With HSEsol, we obtain for YAgO2 (P63/mmc) a unit cell volume (Z = 2) of 128.3 Å³.
With DFT (PBEsol), we obtain for orthorhombic Hg$_{2}$Mg$_{2}$S$_{3}$Se (#35) a unit cell volume of 396.2 Å³ and a number of formula units Z of 2.
Calculations on orthorhombic Au$_{2}$BaSnTe$_{4}$ (#23) with DFT (r2SCAN) yield a unit-cell volume (16 atoms) of 570.0 Å³ and a volume per atom of 35.63 Å³.
Calculations on Tm2Cr2O7 (P21) with r2SCAN+U yield a cell volume V of 557.0 Å³ and a number of atoms in the cell of 44.
Calculations on tetragonal CuZn$_{2}$Zr$_{3}$ (#123) with DFT (r2SCAN) yield a volume of the unit cell (6 atoms) of 107.9 Å³.
With DFT (r2SCAN), we obtain for orthorhombic Al$_{2}$F$_{11}$HK$_{2}$Mg$_{2}$O (#19) a conventional cell volume of 1014 Å³ and a number of formula units Z of 4.
With DFT (PBEsol), we obtain for hexagonal AlCu$_{2}$Ti (#194) a unit cell volume of 109.7 Å³ and a number of formula units Z of 2.
With SCAN, we obtain for cubic Ir$_{6}$NbTa (#225) a cell volume V (32 atoms) of 459.2 Å³.
With DFT (r2SCAN), we obtain for orthorhombic AlN$_{2}$P (#31) a conventional cell volume of 103.1 Å³ and a number of formula units Z of 2.
Calculations on wurtzite BeS (#186) with PET-OMAD-S+D3(BJ) (machine-learned potential) yield a cell volume V (Z = 2) of 55.21 Å³.
With DFT (PBE), we obtain for tetragonal Ba$_{2}$IrO$_{4}$ (#139) a conventional cell volume of 219.4 Å³ and a number of atoms in the cell of 14.
Calculations on orthorhombic Ga$_{3}$W (#25) with r2SCAN+D3(BJ)-ATM yield a volume of the conventional unit cell (Z = 1) of 61.09 Å³.
Calculations on rhombohedral CaHgO$_{2}$ (#166) with r2SCAN+rVV10 yield a cell volume (hexagonal axes, Z = 3) of 203.5 Å³.
With DFT (PBEsol), we obtain for Nb2CoCu (Pm) a cell volume of 56.11 Å³ and a number of formula units Z of 1.
Calculations on tetragonal LaPdPtSb$_{2}$ (#129) with DFT (r2SCAN) yield a conventional cell volume (Z = 2) of 230.2 Å³.
Calculations on alpha-quartz O$_{2}$Si (#154) with DFT (PBEsol) yield a conventional cell volume of 115.5 Å³ and a number of formula units Z of 3.
Calculations on monoclinic AgNaO$_{4}$Zn$_{3}$ (#8) with MACE-MPA-0 (machine-learned potential) yield a cell volume V of 243.4 Å³, a number of atoms in the cell of 18 and a volume per atom of 13.52 Å³.
Calculations on tetragonal Ge$_{13}$Sn (#119) with DFT (r2SCAN) yield a conventional cell volume (28 atoms) of 662.6 Å³.
With DFT (r2SCAN), we obtain for tetragonal Al$_{7}$MgSr$_{2}$ (#115) a unit-cell volume of 228.3 Å³ and a number of atoms in the cell of 10.
Calculations on orthorhombic MoTe$_{4}$W (#31) with r2SCAN+rVV10 yield a unit cell volume (12 atoms) of 314.4 Å³.
With MACE-MPA-0 (machine-learned potential), we obtain for cubic Ba$_{3}$OZn (#221) a unit cell volume (5 atoms) of 166.7 Å³.
With DFT (r2SCAN), we obtain for triclinic Pd$_{13}$Sn$_{2}$ (#2) a unit cell volume (15 atoms) of 231.9 Å³.
With DFT (PBEsol), we obtain for Zr3Se4 (P-1) a volume of the conventional unit cell of 153.7 Å³ and a number of atoms in the cell of 7.
With optB86b-vdW, we obtain for triclinic AsSeTe (#1) a unit cell volume of 171.5 Å³, a number of formula units Z of 2 and a volume per atom of 28.58 Å³.